First-principles data

Q: What does r2SCAN give for Si as a dilute alloying solute in V8C7 (space group P4332) (remark: it replaces V)?
A: The heat of solution at saturation is 3.01 eV and the change of volume is -0.6 Å³ per solute atom.

Q: What does r2SCAN give for Zr as a dilute alloying solute in LaNiBN (space group P4/nmm) (remark: it replaces La)?
A: The heat of solution at saturation is 1.76 eV and the change of volume is -10.5 Å³ per solute atom.

Task: estimate the r2SCAN result for a dilute Fe solute in ZrCu4Ag (space group F-43m) (remark: it replaces Cu).
Answer: heat of solution at saturation 0.65 eV, change of volume 1.5 Å³ per solute atom and solute moment 2.8 μB

Task: estimate the r2SCAN result for Ga as a dilute alloying solute in Y3Pd2Si3 (space group Cmcm) (remark: it replaces Si).
Answer: heat of solution at saturation 0.11 eV and change of volume 3.3 Å³ per solute atom

Task: estimate the r2SCAN result for dilute Mg replacing Sc (Mg_Sc) in ScB12 (scandium dodecaboride) (space group Fm-3m).
Answer: heat of solution at saturation 1.32 eV, change of volume 0.8 Å³ per solute atom and strongest binding with a neighbouring vacancy 0.19 eV

Task: estimate the r2SCAN result for Sb as a dilute alloying solute in Sc3Fe2Si3 (space group Cmcm) (remark: it replaces Si).
Answer: heat of solution at saturation 0.38 eV and change of volume 8.7 Å³ per solute atom

Q: What does r2SCAN give for Si as a dilute alloying solute in Rh2Al5 (space group P63/mmc) (remark: it replaces Al)?
A: The heat of solution at saturation is 0.45 eV and the change of volume is -1.3 Å³ per solute atom.

Task: estimate the r2SCAN result for a dilute Te solute in C54 TiSi2 (space group Fddd) (remark: it replaces Si).
Answer: heat of solution at saturation 1.69 eV and change of volume 9.9 Å³ per solute atom

Task: estimate the r2SCAN result for Co as a dilute alloying solute in MAX-phase Ti2AlN (remark: it replaces Al).
Answer: heat of solution at saturation 1.15 eV, change of volume -2.6 Å³ per solute atom and solute moment 1.8 μB

Task: estimate the r2SCAN result for Ga as a dilute alloying solute in NiPtSi2 (space group P21/m) (remark: it replaces Si).
Answer: heat of solution at saturation 0.13 eV and change of volume 1.4 Å³ per solute atom

Q: What does r2SCAN give for Ru as a dilute alloying solute in YZnSn2 (space group P4/nmm) (remark: it replaces Zn)?
A: The heat of solution at saturation is 0.68 eV and the change of volume is -1.7 Å³ per solute atom.

Task: estimate the r2SCAN result for a dilute Co solute in Ir3Se8 (space group R-3) (remark: it replaces Ir).
Answer: heat of solution at saturation -0.31 eV, change of volume -2.5 Å³ per solute atom and solute moment 1.7 μB